Computed values

Fe5B2 [Cmmm]
functional: r2SCAN meta-GGA
shear modulus: 123 GPa
Young's modulus: 309 GPa
Poisson ratio: 0.25
density: 7.34 g/cm³
hydrostatic bulk modulus: 207 GPa
universal anisotropy index: 0.17

LaHfRh [P4/nmm]
functional: r2SCAN meta-GGA
shear modulus: 20.7 GPa
Young's modulus: 57.7 GPa
Poisson ratio: 0.39
density: 9.58 g/cm³
hydrostatic bulk modulus: 90.5 GPa
universal anisotropy index: 1.4

MgV4O10 [P-1]
functional: r²SCAN+U
shear modulus: 25.3 GPa
Young's modulus: 65.3 GPa
Poisson ratio: 0.29
density: 3.09 g/cm³
hydrostatic bulk modulus: 30.2 GPa
universal anisotropy index: 6.7

Na2MgTe2 [Ibam]
functional: r²SCAN+rVV10
shear modulus: 10 GPa
Young's modulus: 26 GPa

Sr3Ir4Ga4 [I-43m]
functional: r2SCAN meta-GGA
shear modulus: 45.5 GPa
Young's modulus: 120 GPa
Poisson ratio: 0.32
density: 9.35 g/cm³
hydrostatic bulk modulus: 109 GPa
universal anisotropy index: 0.01

Cu2TiTe3 [C2/m]
functional: r2SCAN meta-GGA
shear modulus: 28 GPa
Young's modulus: 69 GPa

ReAlGe [I4mm]
functional: r²SCAN+rVV10
shear modulus: 168 GPa
Young's modulus: 398 GPa

Ti4NbTe8 [C2/m]
functional: r²SCAN+rVV10
shear modulus: 30.8 GPa
Young's modulus: 77.2 GPa
Poisson ratio: 0.25
density: 6.39 g/cm³
hydrostatic bulk modulus: 51.5 GPa
universal anisotropy index: 0.68

Mg2InAl [P4/mmm]
functional: r2SCAN meta-GGA
shear modulus: 26.9 GPa
Young's modulus: 69.0 GPa
Poisson ratio: 0.28
density: 3.80 g/cm³
hydrostatic bulk modulus: 53.2 GPa
universal anisotropy index: 0.13

Mo3SBr3 [R-3]
functional: r2SCAN meta-GGA
shear modulus: 9 GPa
Young's modulus: 22 GPa

MgNiFeRuO6 [R3]
functional: r²SCAN+U
shear modulus: 87 GPa
Young's modulus: 226 GPa

NbVCo2 [P4/mmm]
functional: r2SCAN meta-GGA
shear modulus: 85.9 GPa
Young's modulus: 225 GPa
Poisson ratio: 0.31
density: 8.14 g/cm³
hydrostatic bulk modulus: 199 GPa
universal anisotropy index: 0.18

Sc4SnS2 [Cmcm]
functional: r2SCAN meta-GGA
shear modulus: 45.3 GPa
Young's modulus: 116 GPa
Poisson ratio: 0.28
density: 4.19 g/cm³
hydrostatic bulk modulus: 89.1 GPa
universal anisotropy index: 0.92

magnesium triflate [R-3]
functional: r²SCAN+rVV10
shear modulus: 14.1 GPa
Young's modulus: 33.2 GPa
Poisson ratio: 0.18
density: 2.50 g/cm³
hydrostatic bulk modulus: 16.8 GPa
universal anisotropy index: 0.68

La6Sn2CO [Fm-3m]
functional: r2SCAN meta-GGA
shear modulus: 40.3 GPa
Young's modulus: 101 GPa
Poisson ratio: 0.26
density: 6.72 g/cm³
hydrostatic bulk modulus: 69.8 GPa
universal anisotropy index: 0.09

Nb4NiB [P4/mcc]
functional: r2SCAN meta-GGA
shear modulus: 108 GPa
Young's modulus: 278 GPa
Poisson ratio: 0.28
density: 8.35 g/cm³
hydrostatic bulk modulus: 213 GPa
universal anisotropy index: 0.05

Sr3Pd4Ga4 [I-43m]
functional: r2SCAN meta-GGA
shear modulus: 30.8 GPa
Young's modulus: 81.3 GPa
Poisson ratio: 0.32
density: 6.61 g/cm³
hydrostatic bulk modulus: 76.3 GPa
universal anisotropy index: 0.25

Cs2KPaSe4 [P2/m]
functional: r²SCAN+rVV10
shear modulus: 15.3 GPa
Young's modulus: 38.7 GPa
Poisson ratio: 0.26
density: 4.98 g/cm³
hydrostatic bulk modulus: 26.9 GPa
universal anisotropy index: 0.65

TiBi4 [P4/mcc]
functional: r²SCAN+rVV10
shear modulus: 19 GPa
Young's modulus: 48 GPa

Mg5Pd2In4 [P21/c]
functional: r2SCAN meta-GGA
shear modulus: 27 GPa
Young's modulus: 70 GPa

AlGeTaO6 [P42nm]
functional: r²SCAN+rVV10
shear modulus: 141 GPa
Young's modulus: 355 GPa

TlAgBi2Se4 [R-3m]
functional: r²SCAN+rVV10
shear modulus: 18 GPa
Young's modulus: 48 GPa

SnVO(PO4) [P-1]
functional: r²SCAN+U
shear modulus: 44.7 GPa
Young's modulus: 113 GPa
Poisson ratio: 0.27
density: 4.60 g/cm³
hydrostatic bulk modulus: 78.2 GPa
universal anisotropy index: 1.3

Ac3AuO6 [P2/m]
functional: r2SCAN meta-GGA
shear modulus: 48.6 GPa
Young's modulus: 128 GPa
Poisson ratio: 0.31
density: 9.51 g/cm³
hydrostatic bulk modulus: 110 GPa
universal anisotropy index: 0.83